DFT results

BaGaN (P4/nmm), (110) surface by DFT (r2SCAN) -> surface energy 0.35 J/m2
Rb2TeS4(110) surface (C2/m, #12) by r²SCAN+rVV10 -> surface energy 0.27 J/m2
Cs2K2CdP2(11-20) surface (R-3m, #166), 14.4 Å slab by SOGGA (remark: doubtful: it includes the strain energy of another functional's geometry) -> surface energy 0.26 J/m2
Ba2Nb5O9(001) surface (P4/mmm, #123) by DFT (r2SCAN) -> surface energy 1.11 J/m2
Ta2Mo2C3(001) surface (C2/m, #12), 10.4 Å slab by PET-OMAD-S (machine-learned potential) -> surface energy 2.28 J/m2
CuCr5S8(103) surface (I-4m2, #119) by DFT (r2SCAN) -> surface energy 0.75 J/m2
HgZnGeS4 (I-4), (100) surface by DFT (r2SCAN) -> surface energy 0.57 J/m2
Na4BaAs2(10-11) surface (R-3m, #166), 12.8 Å slab by PET-OMAD-S+D3(BJ) (machine-learned potential) -> surface energy 0.69 J/m2
BaLaTi2O5N(010) surface (Pmc21, #26) by DFT (r2SCAN) -> surface energy 1.21 J/m2
Pt4PdZn5 (P4/mmm), (110) surface, 4.0 Å film by DFT-PBEsol -> surface energy 1.82 J/m2
FePt3Ni4(010) surface (Immm, #71), 9.4 Å slab by SevenNet-0 (machine-learned potential) -> surface energy 1.68 J/m2
cubic perovskite barium cerate(210) surface by DFT (r2SCAN) -> surface energy 0.90 J/m2
β-NbPd3(011) surface (Pmmn, #59) by DFT (r2SCAN) -> surface energy 1.95 J/m2
KSbP2S6 (P21), (001) surface by DFT (r2SCAN) -> surface energy 0.18 J/m2
Ca2FeRhO6(001) surface (P-1, #2), outermost layer a half-occupied layer of Fe, subsurface O by DFT (r2SCAN) -> surface energy 1.27 J/m2
Ti8AlSb2(110) surface (C2/m, #12), 11.8 Å slab by PET-MAD-S 1.6 (machine-learned potential) -> surface energy 1.99 J/m2